EAM (force field) run on cubic TiCo5 (No. 216) finished: conventional cell volume (Z = 4) = 298.4 Å³, volume per atom = 12.43 Å³
r2SCAN+rVV10 run on triclinic C20H16 (No. 2) finished: conventional cell volume = 638.6 Å³, number of atoms in the cell = 72
r²SCAN run on pyrite-type ZnO2 finished: conventional cell volume (12 atoms) = 116.4 Å³
PBEsol+D3(BJ) run on hexagonal KCdCO3Cl (No. 187) finished: conventional cell volume (Z = 1) = 110.5 Å³
r2SCAN+rVV10 run on Tl3HoSc2Se6 (C2/m) finished: conventional cell volume = 635.3 Å³, number of atoms in the cell = 24
PET-OMat-S (machine-learned potential) run on A15 Nb3Ge (No. 223) finished: conventional cell volume = 138.3 Å³, number of atoms in the cell = 8, volume per atom = 17.29 Å³
SevenNet-l3i5 (machine-learned potential) run on monoclinic RuPdSi2 (No. 4) finished: conventional cell volume = 108.4 Å³, number of atoms in the cell = 8
GGA-PBE run on trigonal Nb10FeSn7 (No. 162) finished: conventional cell volume (18 atoms) = 346.3 Å³
PBEsol, at 300 K with vibrations, on the crystal relaxed again in that run on rock-salt LiBr finished: conventional cell volume = 166.4 Å³, number of formula units Z = 4, volume per atom = 20.80 Å³
PET-OMat-S (machine-learned potential) run on tetragonal W8Pt (No. 139) finished: conventional cell volume = 290.9 Å³, number of atoms in the cell = 18
HSEsol run on CsLuSiS4 (C2/m) finished: conventional cell volume = 779.5 Å³, number of atoms in the cell = 28
r2SCAN+U+rVV10 run on triclinic FeSb2O(O3)F11 (No. 1) finished: conventional cell volume (Z = 1) = 247.0 Å³
HSE run on SrLiBi (P-6m2) finished: conventional cell volume (Z = 1) = 90.87 Å³
rev-vdW-DF2 run on BAs (Fmm2) finished: conventional cell volume = 152.4 Å³, number of formula units Z = 4
GGA-PBE run on rhombohedral Ga2Al2P3As (No. 160) finished: conventional cell volume (hexagonal axes) = 516.7 Å³, number of atoms in the cell = 24
PET-MAD-S 1.6+D3(BJ) (machine-learned potential) run on monoclinic TeI3 (No. 8) finished: conventional cell volume (16 atoms) = 662.3 Å³, volume per atom = 41.39 Å³